Calculated properties

When LaGaN [#166] is calculated with r2SCAN, the 5d orbital population per La atom (occupied states) is 1.6, the occupied La 5d band center relative to the Fermi level is -3.52 eV, the 4f orbital population per La atom (occupied states) is 0.2, the occupied La 4f band center relative to the Fermi level is -2.75 eV, the 4s orbital population per Ga atom (occupied states) is 0.9 and the occupied Ga 4s band center relative to the Fermi level is -7.18 eV.
When YScCuGa [#216] is calculated with r2SCAN, the 4s orbital population per Ga atom (occupied states) is 1.2, the occupied Ga 4s band center relative to the Fermi level is -6.53 eV, the 4p orbital population per Ga atom (occupied states) is 2.8 and the occupied Ga 4p band center relative to the Fermi level is -2.02 eV.
We ran r2SCAN+rVV10 on Tl₂BiSbTe₄ [#10] and found that its 5s orbital population per Sb atom (occupied states) is 1.9, its occupied Sb 5s band centre relative to the VBM is -8.92 eV, its 5p orbital population per Sb atom (occupied states) is 2.7, its 5s orbital population per Te atom (occupied states) is 1.8, its occupied Te 5s band centre relative to the VBM is -11.11 eV and its 5p orbital population per Te atom (occupied states) is 4.3.
When C₁₃H₁₀Cl₂N₂O [#15] is calculated with r2SCAN+rVV10, the 2p orbital population per N atom (occupied states) is 3.8, the occupied N 2p band centre relative to the VBM is -5.89 eV, the 3p orbital population per Cl atom (occupied states) is 5.1 and the occupied Cl 3p band centre relative to the VBM is -3.26 eV.
When Ag₃In₄ [#147] is calculated with r2SCAN, the 4d orbital population per Ag atom (occupied states) is 9.8, the occupied Ag 4d band center relative to the Fermi level is -5.33 eV, the 5s orbital population per In atom (occupied states) is 1.3, the occupied In 5s band center relative to the Fermi level is -5.12 eV, the 5p orbital population per In atom (occupied states) is 2.0 and the occupied In 5p band center relative to the Fermi level is -3.45 eV.
We ran r2SCAN on Ti₄Ir₃Pd [#51] and found that its 3d orbital population per Ti atom (occupied states) is 2.8, its occupied Ti 3d band center relative to the Fermi level is -2.59 eV, its 5d orbital population per Ir atom (occupied states) is 8.0, its occupied Ir 5d band center relative to the Fermi level is -3.53 eV, its 4d orbital population per Pd atom (occupied states) is 9.2 and its occupied Pd 4d band center relative to the Fermi level is -4.14 eV.
We ran r2SCAN+rVV10 on C13H18N2O [P21] and found that its 2p orbital population per C atom (occupied states) is 2.8, its occupied C 2p band centre relative to the VBM is -5.44 eV, its 1s orbital population per H atom (occupied states) is 0.7, its occupied H 1s band centre relative to the VBM is -5.84 eV, its 2p orbital population per O atom (occupied states) is 4.7 and its occupied O 2p band centre relative to the VBM is -3.45 eV.
We ran r2SCAN+rVV10 on C₁₆H₂₈CuN₂O₁₀S₄ [#2] and found that its 2p orbital population per C atom (occupied states) is 2.5, its occupied C 2p band centre relative to the VBM is -6.57 eV, its 2p orbital population per O atom (occupied states) is 4.7, its occupied O 2p band centre relative to the VBM is -5.49 eV, its 3p orbital population per S atom (occupied states) is 4.3 and its occupied S 3p band centre relative to the VBM is -3.30 eV.
When FrAmF₆ [#148] is calculated with r2SCAN, the 6d orbital population per Am atom (occupied states) is 1.2, the occupied Am 6d band centre relative to the VBM is -3.25 eV, the 5f orbital population per Am atom (occupied states) is 5.6, the occupied Am 5f band centre relative to the VBM is -1.12 eV, the 2p orbital population per F atom (occupied states) is 5.4 and the occupied F 2p band centre relative to the VBM is -2.38 eV.
We ran r2SCAN on YPd₂Ga [#194] and found that its 4p orbital population per Ga atom (occupied states) is 2.2 and its occupied Ga 4p band center relative to the Fermi level is -2.98 eV.
We ran r2SCAN+U on LiAg2PuO4 [P2/m] and found that its 4d orbital population per Ag atom (occupied states) is 9.7, its occupied Ag 4d band centre relative to the VBM is -3.17 eV, its 6d orbital population per Pu atom (occupied states) is 1.6, its occupied Pu 6d band centre relative to the VBM is -3.91 eV, its 5f orbital population per Pu atom (occupied states) is 4.8 and its occupied Pu 5f band centre relative to the VBM is -1.70 eV.
When LaGa₃(BO₃)₄ [#155] is calculated with r2SCAN, the 4p orbital population per Ga atom (occupied states) is 0.8, the occupied Ga 4p band centre relative to the VBM is -4.53 eV, the 2p orbital population per B atom (occupied states) is 1.0, the occupied B 2p band centre relative to the VBM is -4.52 eV, the 2p orbital population per O atom (occupied states) is 4.9 and the occupied O 2p band centre relative to the VBM is -2.90 eV.
We ran r2SCAN on Cu₈In₃Sn [#160] and found that its 5s orbital population per Sn atom (occupied states) is 1.5, its occupied Sn 5s band center relative to the Fermi level is -7.33 eV, its 5p orbital population per Sn atom (occupied states) is 2.9 and its occupied Sn 5p band center relative to the Fermi level is -4.17 eV.
We ran r2SCAN on HfTi2InC [P4/mmm] and found that its 5p orbital population per In atom (occupied states) is 2.6, its occupied In 5p band center relative to the Fermi level is -2.63 eV, its 2p orbital population per C atom (occupied states) is 3.4 and its occupied C 2p band center relative to the Fermi level is -3.80 eV.
We ran r2SCAN+rVV10 on La2SI2 [R-3m] and found that its 5d orbital population per La atom (occupied states) is 2.1, its 4f orbital population per La atom (occupied states) is 0.2, its occupied La 4f band center relative to the Fermi level is -2.71 eV, its 3p orbital population per S atom (occupied states) is 4.4, its occupied S 3p band center relative to the Fermi level is -4.95 eV and its 5p orbital population per I atom (occupied states) is 5.2.
When Pd14AgTe [Amm2] is calculated with r2SCAN, the 4d orbital population per Pd atom (occupied states) is 9.3, the occupied Pd 4d band center relative to the Fermi level is -2.41 eV, the 4d orbital population per Ag atom (occupied states) is 9.8, the occupied Ag 4d band center relative to the Fermi level is -4.56 eV, the 5s orbital population per Te atom (occupied states) is 1.7 and the occupied Te 5s band center relative to the Fermi level is -12.67 eV.
We ran r2SCAN+rVV10 on LaMg₃Bi₃ [#148] and found that its 5d orbital population per La atom (occupied states) is 2.0, its 4f orbital population per La atom (occupied states) is 0.2, its occupied La 4f band centre relative to the VBM is -1.05 eV, its 6s orbital population per Bi atom (occupied states) is 1.8, its occupied Bi 6s band centre relative to the VBM is -10.48 eV and its 6p orbital population per Bi atom (occupied states) is 4.4.
We ran r2SCAN+rVV10 on C₉H₁₁Cl₃N₂O₃ [#2] and found that its 2p orbital population per C atom (occupied states) is 2.5, its occupied C 2p band centre relative to the VBM is -5.32 eV, its 1s orbital population per H atom (occupied states) is 0.6, its occupied H 1s band centre relative to the VBM is -5.19 eV, its 2p orbital population per O atom (occupied states) is 4.5 and its occupied O 2p band centre relative to the VBM is -4.74 eV.
We ran r2SCAN on ScAuSb2 [Cm] and found that its 3d orbital population per Sc atom (occupied states) is 1.9, its occupied Sc 3d band center relative to the Fermi level is -2.06 eV, its 5d orbital population per Au atom (occupied states) is 9.6, its occupied Au 5d band center relative to the Fermi level is -4.91 eV, its 5s orbital population per Sb atom (occupied states) is 1.7 and its occupied Sb 5s band center relative to the Fermi level is -9.32 eV.
When K₃PuP₂S₈ [#14] is calculated with r2SCAN+rVV10, the 3p orbital population per K atom (occupied states) is 6.0, the occupied K 3p band centre relative to the VBM is -13.81 eV, the 6d orbital population per Pu atom (occupied states) is 2.0, the 5f orbital population per Pu atom (occupied states) is 5.3, the occupied Pu 5f band centre relative to the VBM is -0.72 eV and the 3p orbital population per P atom (occupied states) is 2.8.
We ran r2SCAN on Na₂In(CO₃)(PO₄) [#11] and found that its 3p orbital population per P atom (occupied states) is 1.0, its occupied P 3p band centre relative to the VBM is -5.51 eV, its 2p orbital population per O atom (occupied states) is 4.9 and its occupied O 2p band centre relative to the VBM is -3.10 eV.
We ran r2SCAN+rVV10 on C₁₆H₁₃ClO₂ [#4] and found that its 2p orbital population per C atom (occupied states) is 2.8, its occupied C 2p band centre relative to the VBM is -5.04 eV, its 1s orbital population per H atom (occupied states) is 0.7, its occupied H 1s band centre relative to the VBM is -6.05 eV, its 2p orbital population per O atom (occupied states) is 4.6 and its occupied O 2p band centre relative to the VBM is -4.39 eV.
We ran r2SCAN on La₃Ag₄Sn₂Ge₂ [#71] and found that its 5d orbital population per La atom (occupied states) is 2.1, its occupied La 5d band center relative to the Fermi level is -2.20 eV, its 4f orbital population per La atom (occupied states) is 0.2, its occupied La 4f band center relative to the Fermi level is -1.64 eV, its 4d orbital population per Ag atom (occupied states) is 9.8 and its occupied Ag 4d band center relative to the Fermi level is -5.07 eV.
When Y₄BTe₃ [#65] is calculated with r2SCAN+rVV10, the 5p orbital population per Te atom (occupied states) is 4.6 and the occupied Te 5p band center relative to the Fermi level is -3.86 eV.
We ran r2SCAN on La₂Rh₅Zn₂In [#127] and found that its 3d orbital population per Zn atom (occupied states) is 9.9, its occupied Zn 3d band center relative to the Fermi level is -7.29 eV, its 5s orbital population per In atom (occupied states) is 1.1, its occupied In 5s band center relative to the Fermi level is -5.91 eV, its 5p orbital population per In atom (occupied states) is 2.1 and its occupied In 5p band center relative to the Fermi level is -2.61 eV.
We ran r2SCAN+rVV10 on C₁₁H₁₀AuCl₄N [#2] and found that its 2p orbital population per N atom (occupied states) is 3.4, its occupied N 2p band centre relative to the VBM is -7.26 eV, its 1s orbital population per H atom (occupied states) is 0.7, its occupied H 1s band centre relative to the VBM is -6.00 eV, its 5d orbital population per Au atom (occupied states) is 9.0 and its occupied Au 5d band centre relative to the VBM is -4.20 eV.
When K3NaHg2F9 [P-3m1] is calculated with r2SCAN, the 3p orbital population per K atom (occupied states) is 6.0, the occupied K 3p band center relative to the Fermi level is -11.69 eV, the 5d orbital population per Hg atom (occupied states) is 9.7, the occupied Hg 5d band center relative to the Fermi level is -4.87 eV, the 2p orbital population per F atom (occupied states) is 5.7 and the occupied F 2p band center relative to the Fermi level is -2.67 eV.
We ran r2SCAN on Ti₂Pt₂AlSb [#122] and found that its 5s orbital population per Sb atom (occupied states) is 1.6, its occupied Sb 5s band centre relative to the VBM is -10.01 eV, its 5p orbital population per Sb atom (occupied states) is 3.7 and its occupied Sb 5p band centre relative to the VBM is -3.58 eV.
We ran r2SCAN on TaWB₂ [#38] and found that its 5d orbital population per Ta atom (occupied states) is 4.0, its occupied Ta 5d band center relative to the Fermi level is -4.12 eV, its 5d orbital population per W atom (occupied states) is 4.9, its occupied W 5d band center relative to the Fermi level is -4.03 eV, its 2p orbital population per B atom (occupied states) is 2.5 and its occupied B 2p band center relative to the Fermi level is -5.69 eV.
When La₃Rh₉Sn₃Si₂ [#189] is calculated with r2SCAN, the 5s orbital population per Sn atom (occupied states) is 1.3, the occupied Sn 5s band center relative to the Fermi level is -8.38 eV, the 5p orbital population per Sn atom (occupied states) is 2.6, the occupied Sn 5p band center relative to the Fermi level is -3.62 eV, the 3p orbital population per Si atom (occupied states) is 2.6 and the occupied Si 3p band center relative to the Fermi level is -4.34 eV.
We ran r2SCAN on ZrCoPtIn [F-43m] and found that its 4d orbital population per Zr atom (occupied states) is 3.1, its occupied Zr 4d band center relative to the Fermi level is -2.88 eV, its 3d orbital population per Co atom (occupied states) is 7.8, its occupied Co 3d band center relative to the Fermi level is -2.47 eV, its 5d orbital population per Pt atom (occupied states) is 8.9 and its occupied Pt 5d band center relative to the Fermi level is -4.07 eV.
We ran r2SCAN on SrRh₅As₂ [#71] and found that its 4d orbital population per Rh atom (occupied states) is 8.3, its occupied Rh 4d band center relative to the Fermi level is -2.35 eV, its 4s orbital population per As atom (occupied states) is 1.6, its occupied As 4s band center relative to the Fermi level is -12.31 eV, its 4p orbital population per As atom (occupied states) is 3.4 and its occupied As 4p band center relative to the Fermi level is -4.93 eV.